First-principles data

Formula, Symmetry, System, Theory, Remark, Result
BaTa2V2O11, R-3m, "Vac(O), site 9d at 0.5 0 0.5", DD-RSH-CAM, "further charges may be stable; By its imaginary polar vibration the perfect crystal would distort at 0 K, and these numbers are for the undistorted form", transition level above valence band (+2/+1) 3.69 eV
Sr2US4, Pbam, -, r²SCAN+rVV10, -, volume 26.6 Å³/atom
K3NbSe4, Pnma, -, r²SCAN+rVV10, -, elastic constant (C44) 7.6 GPa; elastic constant (C55) 8.1 GPa; elastic constant (C66) 8.9 GPa
Sb3Al3N2As4, P3m1, -, GGA-PBEsol, -, formation energy 0.06 eV/atom
Li8GeO6, P6_3cm, -, r²SCAN, -, highest polar longitudinal frequency 820 cm-1
ThZrSb, P4/nmm, (001) surface, r²SCAN, -, surface energy 1.18 J/m2
TiCuAl2, Imm2, on the lattice of CoCuAl2, PET-OMat-S (machine-learned potential), -, lowest optical phonon at the zone centre (negative if imaginary) 212.8 cm⁻¹
Zr2Ni4Al3, Cmce, -, r²SCAN, -, mean Bader charge (Zr) 1.55 e; mean Bader charge (Ni) -1.91 e; mean Bader charge (Al) 1.51 e
ZrRhPdCo, Pmmm, -, GGA-PBEsol, -, bulk modulus 201 GPa
Mg5ScS6, C2/m, -, r²SCAN, -, density 2.78 g/cm³
Sc4PS4, I4/m, -, r²SCAN, -, colour CIELAB (L*) 61; colour CIELAB (a*) -2; colour CIELAB (b*) -4; colour CIELAB (C*) 4
MoI3, P6_3/mcm, -, r²SCAN+U+rVV10, -, shear modulus 6.3 GPa; Young's modulus 16.2 GPa; Poisson ratio 0.29; density 5.27 g/cm³; hydrostatic bulk modulus 12.1 GPa; universal anisotropy index 3.4
C8H8F4I2N2, P2_1/c, -, HSE, -, calculated band gap 4.88 eV
C12H10P2Te2, P1, at 2 GPa, r²SCAN+D3(BJ), -, mean electron effective mass 2.05 m_e
BaAu4Al, C2/m, -, r²SCAN, -, quadrupole coupling size (Al) 5.39 MHz; highest NQR line (Al) 1.50 MHz
HfCoRhIn, F-43m, -, r²SCAN, -, reflectance (450 nm) 42 %; reflectance (550 nm) 47 %; reflectance (633 nm) 45 %; reflectance (650 nm) 45 %
YCu11Al, C2/m, -, r²SCAN, -, resistivity times mean free path along worst axis 15.6 ×10⁻¹⁶ Ω m²
ZnSe(100)/K2MgH4(001) heterostructure, -, -, r²SCAN+rVV10 with HSE06 band edges, -, valence offset (film less substrate) 1.15 eV; conduction offset (film less substrate) -1.11 eV
AgB2S4O16, P-1, -, r²SCAN, -, energy above hull 0.0 meV/atom; cohesive energy 4.61 eV/atom; density 2.86 g/cm³
Ca2AgSb, P4/mmm, -, r²SCAN+rVV10, -, "electrons per atom (filled shells, Ag 4d) 9.9; band centre from the Fermi level (filled shells, Ag 4d) -4.65 eV; electrons per atom (filled shells, Sb 5s) 1.8; band centre from the Fermi level (filled shells, Sb 5s) -9.09 eV; electrons per atom (filled shells, Sb 5p) 4.8; band centre from the Fermi level (filled shells, Sb 5p) -2.11 eV"
Ti2Ni2Zn, P4/mbm, -, r²SCAN, -, mean Bader basin volume (Ti) 10.1 Å³; mean Bader basin volume (Ni) 15.9 Å³; mean Bader basin volume (Zn) 16.0 Å³
La2SiBC, P2_1/m, -, r²SCAN, -, "electrons per atom (filled shells, B 2p) 2.4; band centre from the Fermi level (filled shells, B 2p) -4.26 eV; electrons per atom (filled shells, C 2p) 3.2; band centre from the Fermi level (filled shells, C 2p) -2.71 eV"
Ti4In3, P6/mmm, -, r²SCAN, -, net magnetic moment 0.00 μB/atom
RhPd2Al3, P-3m1, -, r²SCAN, -, permittivity at 633 nm (ε1) -5.1; permittivity at 633 nm (ε2) 5.7